Calculated properties

1. Co$_{5}$Cu$_{3}$ (R$\bar{3}$m), (0001) in-plane biaxial strain of +1.5%: PBEsol+DMFT Sommerfeld coefficient γ 182.56 mJ/(mol K²)
2. VPtGa (P$\bar{6}$2m): PBEsol+DMFT Sommerfeld coefficient γ 16.086 mJ/(mol K²)
3. BaVNiP$_{2}$ (I$\bar{4}$m2), (110) in-plane biaxial strain of -0.8%: PBEsol+DMFT Sommerfeld coefficient γ 27.810 mJ/(mol K²)
4. VReFe4 (F-43m), -1% biaxial strain in the (001) plane: PBEsol+DMFT Sommerfeld coefficient γ 53.694 mJ/(mol K²)
5. VW$_{3}$N$_{4}$ (Amm2): PBEsol+DMFT Sommerfeld coefficient γ 11.560 mJ/(mol K²)
6. Ni$_{2}$AuSn (I4/mmm): PBEsol+DMFT Sommerfeld coefficient γ 6.384 mJ/(mol K²)
7. Ti$_{3}$Al$_{2}$ (R$\bar{3}$m): PBEsol+DMFT Sommerfeld coefficient γ 17.365 mJ/(mol K²)
8. L10 TiIr: PBEsol+DMFT Sommerfeld coefficient γ 5.682 mJ/(mol K²)
9. BaTiP$_{2}$ (R$\bar{3}$m), fixed BaHfP$_{2}$ cell: PBEsol+DMFT Sommerfeld coefficient γ 2.088 mJ/(mol K²)
10. ReNb2WSe8 (P-6m2): PBEsol+DMFT Sommerfeld coefficient γ 18.11 mJ/(mol K²)
11. CoCu$_{3}$(010) (C2/m), slab thickness = 3.7 Å: PBEsol+DMFT Sommerfeld coefficient γ 51.24 mJ/(mol K²)
12. NbBAsO (P4/nmm): PBEsol+DMFT Sommerfeld coefficient γ 6.496 mJ/(mol K²)
13. CoPt (P4/nmm), (001) surface, 7.2 Å film: PBEsol+DMFT Sommerfeld coefficient γ 42.76 mJ/(mol K²)
14. WRu (Pm$\bar{3}$m): PBEsol+DMFT Sommerfeld coefficient γ 15.384 mJ/(mol K²)
15. MgMoIr2 (P4/mmm): PBEsol+DMFT Sommerfeld coefficient γ 5.616 mJ/(mol K²)
16. Ta$_{4}$WV (P4/mmm): PBEsol+DMFT Sommerfeld coefficient γ 19.770 mJ/(mol K²)